Computed values

According to r2SCAN, RhPd5Sn2 (space group Pbam) has an average net Bader charge per Rh atom of -0.32 e, an average net Bader charge per Pd atom of -0.29 e and an average net Bader charge per Sn atom of 0.87 e.

At the r2SCAN level, LaAu2Zn2 (space group I4/mmm, #139) (uniaxial [001] strain of +1%) shows a lowest zone-centre optic mode frequency (negative when imaginary) of 52.43 cm⁻¹.

According to HSE06, MgZrCu (space group P4/nmm, #129) has a computed bandgap energy of 0.00 eV.

At the r2SCAN+rVV10 with HSE06 band edges level, chlorine substituting for selenium in Ba2P2Se6 (space group P21/c, #14) (site multiplicity 4, Wyckoff letter e, coordinates 0.15 0.2 0.96) shows a trap level Et − Ev (1-/0) of 1.53 eV and a trap depth Ec − Et (1-/0) of 1.60 eV.

At the r2SCAN level, ZrNbAs (space group Pnma, #62) (remark: metallic, and in good metals electrons carry most of the heat) shows a bulk-to-shear modulus ratio of 1.79, a vl of 6.08 km s⁻¹, a transverse acoustic velocity of 3.44 km s⁻¹, an average sound speed v_avg of 3.83 km s⁻¹, a Debye temperature (ΘD) of 432 K and a minimum lattice thermal conductivity of 1.0 W/mK.

At the r2SCAN+rVV10 level, trigonal MgBr2(0001) on top of rhombohedral Sb2Te2Se(0001) shows a work of separation W_sep of 0.194 J m-2, a shortest interatomic distance across the interface of 3.74 Å and a dipole potential step across the interface of -0.0696 eV.

At the HSE06 level, Ca2IrO4 (space group Pbca, #61) shows a computed smallest direct gap of 1.45 eV.

According to r2SCAN, La2RuAg (space group P4/mmm, #123) has an interband contribution to ε2 at 0.5 eV of 52, an interband contribution to ε2 at 0.75 eV of 31, an interband contribution to ε2 at 1 eV of 29, an interband contribution to ε2 at 1.25 eV of 27, an interband contribution to ε2 at 1.5 eV of 20 and an interband contribution to ε2 at 2 eV of 21.

At the r2SCAN level, Ni2InSeS2 (space group Cc, #9) shows a V/N of 20.2 Å3/atom.

At the r2SCAN with spin–orbit coupling level, Mn2PtGa (space group P4/mmm, #123) shows a MAE density of 9.72 MJ/m³ and a magnetic anisotropy energy (MAE) of 1.8 meV per magnetic atom.

At the HSE06 level, a magnesium interstitial in TaO glass (atomic ratio Ta:O = 28.6:71.4) (remark: this method failed its lab check; a learned potential made the glass; the carrier often lies away from the defect) shows a σ[ε(+2/+1)] over sites, level referenced to the VBM of 0.17 eV, a σ[ε(+1/0)] over sites, level referenced to the VBM of 0.23 eV and a σ[ε(+2/0)] over sites, level referenced to the VBM of 0.19 eV.

At the PBEsol level, SnGe4Pb (space group Imm2, #44) (under 3 GPa pressure) shows a V/N of 26.2 Å3/atom.

According to r2SCAN with spin–orbit coupling, NaAlCrF6 (space group Imma) has a m_orb(Cr) for M ∥ c of -0.027 Bohr magnetons and an orbital moment μL of Cr for spins parallel to the a axis of -0.024 Bohr magnetons.

According to r2SCAN, the (110) surface of Ca5Pt2 (space group C2/c) (ending in Ca over Pt) has an outward relaxation of surface Ca atoms relative to the slab center of -0.29 Å.

At the r2SCAN+rVV10 level, C2H10GaN (space group C2/c) shows a K0 of 8 GPa.

At the r2SCAN level, Cs2TiO3 (space group Cmcm, #63) shows a self-trapped electron level depth of 1.32 eV, a self-trapping energy EST for electrons of 0.41 eV and an electron self-trapping energy at a metal or metalloid site of 0.41 eV.

At the r2SCAN+rVV10 level, Ni2WSe4 (space group I-42m) (at 300 K) shows an a-axis lattice thermal conductivity of 5.0 W/mK, a κph ∥ b of 5.0 W/mK and a κL along c of 1.0 W/mK.

At the r2SCAN level, MnCo3Zn2 (space group Cmmm, #65) shows a Mn 3d partial density of states at the Fermi level per eV per Mn atom of 0.38, a Co 3d partial density of states at the Fermi level per eV per Co atom of 0.95 and a Zn 3d partial density of states at the Fermi level per eV per Zn atom of 0.023.

According to r2SCAN, MgO2 (space group P-6m2) has a net magnetization of 0.00 μB per atom.

According to HSE06, oxygen substituting for sulfur complexed with carbon substituting for sulfur in molybdenite (MoS2) (space group P63/mmc, #194) (remark: C_S–O_S(-1) has its parts in two layers) has a binding energy Eb (energy released on pairing) for C_{S}′ + O_{S}× ⇌ (C_{S}–O_{S})′ of -0.03 eV.

According to r2SCAN+U, scaled to measurement, Zn4O(AsO4)2 (space group P21/c) has a Mn²⁺ luminescence energy from r2SCAN+U of 1.70 eV.

According to r2SCAN+rVV10 with HSE06 band edges, an antimony-on-sulfur antisite in RbSbS2 (space group P-1, #2) (2i site at (0.29, 0.38, 0.62), under the growth conditions most favorable for the defect) has an E_f(q = +3, EF = E_VBM) of -1.31 eV, an E_f(q = +2, EF = E_VBM) of -0.22 eV, an E_f(q = +1, EF = E_VBM) of 0.47 eV, an E_f(q = 0, EF = E_VBM) of 1.51 eV and an E_f(q = -1, EF = E_VBM) of 2.87 eV.

According to r2SCAN, TiFeRh4Zn2 (space group P4/mmm, #123) has a bare Drude plasma energy of 3.22 eV, a lowest of the three principal unscreened plasma energies of 2.88 eV, an energy of the lowest-lying plasmon of 13.55 eV, a solar absorptivity of the opaque material of 42 %, a fraction of daylight transmitted by a 10-nm-thick film of 14 % and a spectral width of the indefinite-permittivity range of 0.00 eV.

At the LDA level, SrCaSi4 (space group P-3m1, #164) shows a V/N of 21.2 Å3/atom.